{"formula": "NaMgAs", "sg": "P4/nmm", "xc": "the Wannier-Mott model (on r2SCAN's masses and permittivity)", "Wannier-Mott exciton radius [angstrom]": 30.8, "excitonic binding energy EB from the Mott–Wannier model [eV]": 0.035}
{"formula": "NaZnAs", "sg": "Pnma", "xc": "the Wannier-Mott model (on r2SCAN's masses and permittivity)", "Wannier-Mott exciton radius [angstrom]": 70.5, "excitonic binding energy EB from the Mott–Wannier model [eV]": 0.010}
{"formula": "defect chalcopyrite HgGa2S4", "sg": "I-4", "xc": "the Wannier-Mott model (on r2SCAN's masses and permittivity)", "Wannier-Mott exciton radius [angstrom]": 21.9, "excitonic binding energy EB from the Mott–Wannier model [eV]": 0.054}
{"formula": "spinel HgAl2Se4", "xc": "the Wannier-Mott model (on r2SCAN's masses and permittivity)", "Wannier-Mott exciton radius [angstrom]": 89.5, "excitonic binding energy EB from the Mott–Wannier model [eV]": 0.009}